Calculated properties

rVV10 gives trigonal PtSeTe (No. 156) a unit cell volume of 71.84 Å³, a number of formula units Z of 1 and a volume per atom of 23.95 Å³.
PET-MAD-S 1.6 (machine-learned potential) gives BaLi4La (F-43m) a unit cell volume of 722.1 Å³ and a number of atoms in the cell of 24.
r2SCAN predicts that orthorhombic Th2CoB10 (No. 55) has a unit cell volume (26 atoms) of 262.9 Å³.
r2SCAN gives tetragonal Li2La2Sb2O (No. 139) a unit cell volume of 336.8 Å³ and a number of formula units Z of 2.